Calculated properties

Y2CrN [C2/m]
functional: HSEsol
unit cell volume (8 atoms): 161.8 Å³

As3 Ge1 S2 Y6 [C2/m, No. 12]
functional: r²SCAN
unit cell volume: 570.0 Å³
number of atoms in the cell: 24